Fe14CoAl in R3m, rhombohedral (elements: metals) was studied in r2SCAN meta-GGA, where its energy cost of the most favourable interchange of two atoms of different species equals -0.29 eV.
YZn3 in Pnma, orthorhombic (elements: metals) was studied in r2SCAN meta-GGA, where its energy cost of the most favourable interchange of two atoms of different species equals 2.02 eV.
Within r²SCAN+rVV10, chalcopyrite CuAlSe2 (elements: metals) is found to have an energy cost of the most favourable interchange of two atoms of different species of 1.25 eV.